Simulation summary

When Y3MnO6 (Cmc21) is calculated with r2SCAN+U, the bulk over shear modulus is 2.17, the longitudinal sound speed is 6.73 km/s, the transverse sound speed is 3.59 km/s, the mean sound speed is 4.01 km/s, the Debye temperature is 508 K and the minimum lattice thermal conductivity is 1.4 W/(m K). We ran r2SCAN+U on Sr2CoScO5 (P21) and found that its bulk over shear modulus is 1.83, its longitudinal sound speed is 5.27 km/s, its transverse sound speed is 2.97 km/s, its mean sound speed is 3.30 km/s, its Debye temperature is 414 K and its minimum lattice thermal conductivity is 1.1 W/(m K). When PtCu2Au (Pmmm) is calculated with r2SCAN (remark: metallic, and in good metals electrons carry most of the heat), the bulk over shear modulus is 3.28, the longitudinal sound speed is 4.09 km/s, the transverse sound speed is 1.90 km/s, the mean sound speed is 2.14 km/s, the Debye temperature is 265 K and the minimum lattice thermal conductivity is 0.76 W/(m K). We ran r2SCAN+U on Cs3Mn3V4O16 (P-1) and found that its bulk over shear modulus is 1.85, its longitudinal sound speed is 4.11 km/s, its transverse sound speed is 2.30 km/s, its mean sound speed is 2.56 km/s, its Debye temperature is 298 K and its minimum lattice thermal conductivity is 0.74 W/(m K). When Sr3In9Ga2 (Immm) is calculated with r2SCAN (remark: metallic, and in good metals electrons carry most of the heat), the bulk over shear modulus is 2.54, the longitudinal sound speed is 3.18 km/s, the transverse sound speed is 1.62 km/s, the mean sound speed is 1.81 km/s, the Debye temperature is 179 K and the minimum lattice thermal conductivity is 0.40 W/(m K). When Au4In3Sn3 (P3m1) is calculated with r2SCAN (remark: metallic, and in good metals electrons carry most of the heat), the bulk over shear modulus is 4.43, the longitudinal sound speed is 3.09 km/s, the transverse sound speed is 1.29 km/s, the mean sound speed is 1.46 km/s, the Debye temperature is 151 K and the minimum lattice thermal conductivity is 0.38 W/(m K). We ran r2SCAN on MgZrTi (Cmcm) (remark: metallic, and in good metals electrons carry most of the heat) and found that its bulk over shear modulus is 2.33, its longitudinal sound speed is 5.03 km/s, its transverse sound speed is 2.63 km/s, its mean sound speed is 2.94 km/s, its Debye temperature is 317 K and its minimum lattice thermal conductivity is 0.75 W/(m K). When CsCoCl3·2H2O (Pcca) is calculated with r2SCAN+U, the bulk over shear modulus is 2.18, the longitudinal sound speed is 3.33 km/s, the transverse sound speed is 1.77 km/s, the mean sound speed is 1.98 km/s, the Debye temperature is 231 K and the minimum lattice thermal conductivity is 0.59 W/(m K). We ran r2SCAN+rVV10 on Ba3LaS4 (P2/c) (remark: metallic, and in good metals electrons carry most of the heat) and found that its bulk over shear modulus is 1.81, its longitudinal sound speed is 4.54 km/s, its transverse sound speed is 2.56 km/s, its mean sound speed is 2.85 km/s, its Debye temperature is 272 K and its minimum lattice thermal conductivity is 0.55 W/(m K). When Y2RuAgC (P4/mmm) is calculated with r2SCAN (remark: metallic, and in good metals electrons carry most of the heat), the bulk over shear modulus is 1.99, the longitudinal sound speed is 5.34 km/s, the transverse sound speed is 2.93 km/s, the mean sound speed is 3.26 km/s, the Debye temperature is 362 K and the minimum lattice thermal conductivity is 0.87 W/(m K). When CrSn3(PO4)6 (R3) is calculated with r2SCAN, the bulk over shear modulus is 1.62, the longitudinal sound speed is 5.57 km/s, the transverse sound speed is 3.24 km/s, the mean sound speed is 3.60 km/s, the Debye temperature is 452 K and the minimum lattice thermal conductivity is 1.2 W/(m K). When HfNbSi (P4/nmm) is calculated with r2SCAN (remark: metallic, and in good metals electrons carry most of the heat), the bulk over shear modulus is 3.19, the longitudinal sound speed is 5.02 km/s, the transverse sound speed is 2.36 km/s, the mean sound speed is 2.66 km/s, the Debye temperature is 303 K and the minimum lattice thermal conductivity is 0.80 W/(m K). We ran r2SCAN on MnRhP2 (Pmc21) (remark: metallic, and in good metals electrons carry most of the heat) and found that its bulk over shear modulus is 1.29, its longitudinal sound speed is 5.84 km/s, its transverse sound speed is 3.61 km/s, its mean sound speed is 3.98 km/s, its Debye temperature is 499 K and its minimum lattice thermal conductivity is 1.3 W/(m K). When Fe2Co2Al (R-3m) is calculated with r2SCAN (remark: metallic, and in good metals electrons carry most of the heat), the bulk over shear modulus is 1.65, the longitudinal sound speed is 6.58 km/s, the transverse sound speed is 3.81 km/s, the mean sound speed is 4.23 km/s, the Debye temperature is 556 K and the minimum lattice thermal conductivity is 1.5 W/(m K). We ran r2SCAN on Ca2Ag4InSn3 (P-4m2) (remark: metallic, and in good metals electrons carry most of the heat) and found that its bulk over shear modulus is 3.85, its longitudinal sound speed is 3.40 km/s, its transverse sound speed is 1.49 km/s, its mean sound speed is 1.69 km/s, its Debye temperature is 174 K and its minimum lattice thermal conductivity is 0.43 W/(m K). We ran r2SCAN+rVV10 on HgBeTe2 (I-42d) and found that its bulk over shear modulus is 2.08, its longitudinal sound speed is 3.49 km/s, its transverse sound speed is 1.89 km/s, its mean sound speed is 2.11 km/s, its Debye temperature is 207 K and its minimum lattice thermal conductivity is 0.44 W/(m K). We ran r2SCAN on Hf2Co2Al (Immm) (remark: metallic, and in good metals electrons carry most of the heat) and found that its bulk over shear modulus is 2.64, its longitudinal sound speed is 4.70 km/s, its transverse sound speed is 2.36 km/s, its mean sound speed is 2.64 km/s, its Debye temperature is 316 K and its minimum lattice thermal conductivity is 0.84 W/(m K). We ran r2SCAN on Sr5Ga2As (I4/mcm) (remark: metallic, and in good metals electrons carry most of the heat) and found that its bulk over shear modulus is 1.76, its longitudinal sound speed is 3.56 km/s, its transverse sound speed is 2.02 km/s, its mean sound speed is 2.25 km/s, its Debye temperature is 209 K and its minimum lattice thermal conductivity is 0.41 W/(m K). When post-perovskite NaIrO3 is calculated with r2SCAN (remark: metallic, and in good metals electrons carry most of the heat), the bulk over shear modulus is 1.96, the longitudinal sound speed is 4.90 km/s, the transverse sound speed is 2.70 km/s, the mean sound speed is 3.01 km/s, the Debye temperature is 401 K and the minimum lattice thermal conductivity is 1.1 W/(m K). We ran r2SCAN+rVV10 on NH4VO2(SO4)·3H2O (P21) and found that its bulk over shear modulus is 1.70, its longitudinal sound speed is 5.50 km/s, its transverse sound speed is 3.16 km/s, its mean sound speed is 3.51 km/s, its Debye temperature is 511 K and its minimum lattice thermal conductivity is 1.6 W/(m K). We ran r2SCAN+rVV10 on Sr4SnS5 (I4) and found that its bulk over shear modulus is 1.66, its longitudinal sound speed is 4.90 km/s, its transverse sound speed is 2.83 km/s, its mean sound speed is 3.14 km/s, its Debye temperature is 312 K and its minimum lattice thermal conductivity is 0.65 W/(m K). We ran r2SCAN on Y8PtGa2 (C2/m) (remark: metallic, and in good metals electrons carry most of the heat) and found that its bulk over shear modulus is 2.20, its longitudinal sound speed is 3.97 km/s, its transverse sound speed is 2.11 km/s, its mean sound speed is 2.36 km/s, its Debye temperature is 234 K and its minimum lattice thermal conductivity is 0.50 W/(m K). When Sr2Ir3PdGe4 (P-4m2) is calculated with r2SCAN (remark: metallic, and in good metals electrons carry most of the heat), the bulk over shear modulus is 4.56, the longitudinal sound speed is 4.02 km/s, the transverse sound speed is 1.66 km/s, the mean sound speed is 1.88 km/s, the Debye temperature is 209 K and the minimum lattice thermal conductivity is 0.57 W/(m K). When LuNiGe (Pnma) is calculated with r2SCAN (remark: metallic, and in good metals electrons carry most of the heat), the bulk over shear modulus is 1.78, the longitudinal sound speed is 4.62 km/s, the transverse sound speed is 2.62 km/s, the mean sound speed is 2.91 km/s, the Debye temperature is 340 K and the minimum lattice thermal conductivity is 0.84 W/(m K). When La2Ag3Au (Pmm2) is calculated with r2SCAN (remark: metallic, and in good metals electrons carry most of the heat), the bulk over shear modulus is 3.88, the longitudinal sound speed is 3.13 km/s, the transverse sound speed is 1.37 km/s, the mean sound speed is 1.55 km/s, the Debye temperature is 158 K and the minimum lattice thermal conductivity is 0.39 W/(m K). We ran r2SCAN on Gd2Sn2O7 (Fd-3m) and found that its bulk over shear modulus is 1.87, its longitudinal sound speed is 6.42 km/s, its transverse sound speed is 3.59 km/s, its mean sound speed is 3.99 km/s, its Debye temperature is 505 K and its minimum lattice thermal conductivity is 1.4 W/(m K). We ran r2SCAN on polar Dion–Jacobson phase CsNdNb2O7 and found that its bulk over shear modulus is 1.84, its longitudinal sound speed is 4.77 km/s, its transverse sound speed is 2.68 km/s, its mean sound speed is 2.98 km/s, its Debye temperature is 357 K and its minimum lattice thermal conductivity is 0.91 W/(m K). When Ba2SmSbO6 (Fm-3m) is calculated with r2SCAN, the bulk over shear modulus is 1.82, the longitudinal sound speed is 5.96 km/s, the transverse sound speed is 3.36 km/s, the mean sound speed is 3.73 km/s, the Debye temperature is 445 K and the minimum lattice thermal conductivity is 1.1 W/(m K). We ran r2SCAN on RbSmO2 (R-3m) and found that its bulk over shear modulus is 1.75, its longitudinal sound speed is 4.86 km/s, its transverse sound speed is 2.77 km/s, its mean sound speed is 3.08 km/s, its Debye temperature is 349 K and its minimum lattice thermal conductivity is 0.84 W/(m K). We ran r2SCAN+U on BaTm2NiO5 (Immm) and found that its bulk over shear modulus is 1.87, its longitudinal sound speed is 5.54 km/s, its transverse sound speed is 3.10 km/s, its mean sound speed is 3.45 km/s, its Debye temperature is 434 K and its minimum lattice thermal conductivity is 1.2 W/(m K). When Sc2MgHfRh4 (R-3m) is calculated with r2SCAN (remark: metallic, and in good metals electrons carry most of the heat), the bulk over shear modulus is 2.22, the longitudinal sound speed is 5.26 km/s, the transverse sound speed is 2.79 km/s, the mean sound speed is 3.12 km/s, the Debye temperature is 366 K and the minimum lattice thermal conductivity is 0.94 W/(m K). We ran r2SCAN on SrZnHf2N4 (Cmcm) and found that its bulk over shear modulus is 1.60, its longitudinal sound speed is 5.92 km/s, its transverse sound speed is 3.46 km/s, its mean sound speed is 3.84 km/s, its Debye temperature is 486 K and its minimum lattice thermal conductivity is 1.3 W/(m K).